Computed values

1. Co₃B (Pnma): r²SCAN conventional cell volume (Z = 4) 147.8 Å³
2. Ca₂PdAl₃ (R3̄m): MACE-MPA-0 (machine-learned potential) conventional cell volume (hexagonal axes) 366.9 Å³, number of atoms in the cell 18, volume per atom 20.39 Å³
3. Au4In4Sn3Bi (Pm): r²SCAN conventional cell volume (Z = 1) 301.4 Å³
4. Ti₂SC MAX phase: PBEsol conventional cell volume (Z = 2) 96.80 Å³
5. Y2Se3Br (Immm): rev-vdW-DF2 conventional cell volume (Z = 4) 669.4 Å³
6. C40 NbSi2 (P6422): r²SCAN conventional cell volume (Z = 3) 130.8 Å³
7. Lu₂WO₅ (C2/m): r²SCAN conventional cell volume 406.7 Å³, number of atoms in the cell 32
8. HfZrTiNi₄As₄ (Pm): r²SCAN conventional cell volume (11 atoms) 170.8 Å³
9. RhGa₂ (I4/mcm): r²SCAN (remark: doubtful) conventional cell volume (Z = 4) 202.3 Å³
10. AcBiOTe₂ (P4/nmm): optB86b-vdW conventional cell volume (10 atoms) 303.6 Å³
11. ScHf₄TaGe₄ (P4/m): r²SCAN conventional cell volume (10 atoms) 184.3 Å³, volume per atom 18.43 Å³
12. cubic antiperovskite Ni₃CuN: r²SCAN conventional cell volume 50.70 Å³, number of formula units Z 1, volume per atom 10.14 Å³
13. EuNi₄B (P6/mmm): r²SCAN conventional cell volume 150.2 Å³, number of atoms in the cell 12
14. β-Si₃N₄: r²SCAN conventional cell volume 145.5 Å³, number of atoms in the cell 14
15. TaNb₆W (P4/mmm): r²SCAN conventional cell volume (Z = 1) 141.8 Å³, volume per atom 17.72 Å³
16. NiThN₂ (P4/mmm): r²SCAN conventional cell volume 50.64 Å³, number of formula units Z 1
17. KCaHgSb (P4̄3m): PET-OMat-S+D3(BJ) (machine-learned potential) conventional cell volume 481.3 Å³, number of atoms in the cell 16
18. Nb₃WMo₄ (P4/mmm): LDA conventional cell volume 126.8 Å³, number of formula units Z 1
19. CaS₂ (C2/c): r2SCAN+D3(BJ)-ATM conventional cell volume 263.3 Å³, number of formula units Z 4, volume per atom 21.94 Å³
20. AuAlS₂ (R3̄m): PBEsol conventional cell volume (hexagonal axes) 228.7 Å³, number of formula units Z 3, volume per atom 19.05 Å³
21. CdSbO₂F (P2₁/m): rev-vdW-DF2 conventional cell volume 157.0 Å³, number of atoms in the cell 10
22. Ta₃VN₅ (Cm): PBEsol conventional cell volume (Z = 2) 191.0 Å³
23. Mg3PAs (Pmm2): PET-OMat-S (machine-learned potential) conventional cell volume (Z = 1) 116.4 Å³
24. Ca₄NiIr₃O₁₄ (R3̄m): r²SCAN conventional cell volume (hexagonal axes) 778.1 Å³, number of formula units Z 3